Computed values

TiGeO3 (R-3) | r²SCAN+U | unit cell volume (hexagonal axes) 436.8 Å³ | number of atoms in the cell 30 | volume per atom 14.56 Å³
hexagonal rhodium monophosphide (P63/mmc, No. 194) | LDA | volume of the unit cell 56.10 Å³ | number of atoms in the cell 4